DFT (LDA) gives monoclinic MgZnO₂ (Cm, monoclinic) a unit cell volume of 186.1 Å³, a number of formula units Z of 4 and a volume per atom of 11.63 Å³.